cubic Ru₂Si (Fm3̄m) was studied in PBEsol+DMFT, where its largest lasting moment of a d shell in the paramagnet equals 0.184 μB, its largest instantaneous moment of a d shell equals 1.515 μB and its mass enhancement of the quasiparticles equals 1.268.
orthorhombic NiBa₄AsO₈ (Cmmm) was studied in PBEsol+DMFT, where its largest lasting moment of a d shell in the paramagnet equals 1.060 μB and its largest instantaneous moment of a d shell equals 1.394 μB.
Within PBEsol+DMFT, a vanadium-on-germanium substitution (site 2 of 2) in trigonal Ge₃N₄ (P31c) (1 in 12) is found to have a largest lasting moment of a d shell in the paramagnet of 0.989 μB and a largest instantaneous moment of a d shell of 1.655 μB.
Within PBEsol+DMFT, Cu2Sb-type AlMnGe is found to have a largest lasting moment of a d shell in the paramagnet of 1.789 μB and a largest instantaneous moment of a d shell of 2.483 μB.
Within PBEsol+DMFT, tetragonal AlRhPd₂ (P4/mmm) is found to have a largest lasting moment of a d shell in the paramagnet of 0.159 μB, a largest instantaneous moment of a d shell of 1.194 μB and a mass enhancement of the quasiparticles of 1.181.
tetragonal FeGe₂ (I4/mcm) (-2.4% uniaxial strain along [001]) was studied in PBEsol+DMFT, where its largest lasting moment of a d shell in the paramagnet equals 0.939 μB, its largest instantaneous moment of a d shell equals 1.893 μB and its mass enhancement of the quasiparticles equals 2.703.
Within PBEsol+DMFT, hexagonal Al₂Fe₆B (P6̄2m) is found to have a largest lasting moment of a d shell in the paramagnet of 1.730 μB and a largest instantaneous moment of a d shell of 2.267 μB.
cubic InNiCoMg (F4̄3m) was studied in PBEsol+DMFT, where its largest lasting moment of a d shell in the paramagnet equals 0.428 μB, its largest instantaneous moment of a d shell equals 1.395 μB and its mass enhancement of the quasiparticles equals 1.694.
Within PBEsol+DMFT, orthorhombic SnFeMn (Pnma) (-2.4% biaxial strain in the (001) plane) is found to have a largest lasting moment of a d shell in the paramagnet of 2.772 μB and a largest instantaneous moment of a d shell of 3.115 μB.
Within PBEsol+DMFT, orthorhombic PdCo₃ (Pmmn) is found to have a largest lasting moment of a d shell in the paramagnet of 1.153 μB, a largest instantaneous moment of a d shell of 1.733 μB and a mass enhancement of the quasiparticles of 2.972.
Within PBEsol+DMFT, tetragonal InPt₆Co (P4/mmm) (remark: not the ground state) is found to have a largest lasting moment of a d shell in the paramagnet of 1.654 μB, a largest instantaneous moment of a d shell of 1.913 μB and a mass enhancement of the quasiparticles of 2.401.
MnGe4 (Fmmm) was studied in PBEsol+DMFT, where its largest lasting moment of a d shell in the paramagnet equals 1.073 μB, its largest instantaneous moment of a d shell equals 2.095 μB and its mass enhancement of the quasiparticles equals 2.222.